α-CuMoO4 (P-1); HSE06; maximum absolute local magnetic moment on Cu (atomic-sphere integration) 0.78 μ_B
CrTa3Se6 (P6_322); r2SCAN; Fermi-level DOS projected onto Cr 3d orbitals (per eV per Cr atom) 0.83; Fermi-level DOS projected onto Ta 5d orbitals (per eV per Ta atom) 0.43; Fermi-level DOS projected onto Se 4p orbitals (per eV per Se atom) 0.094
Al4Si4C7 (R-3m); the RPA on formation and cohesion (on r²SCAN's orbitals); formation energy in the random phase approximation -0.25 eV per atom; RPA atomization energy per atom 5.61 eV per atom
SrYPd4In2 (P-6m2); r2SCAN; width of the hyperbolic region 0.00 eV; mean imaginary part of the interband dielectric function from 800 to 2500 nm 24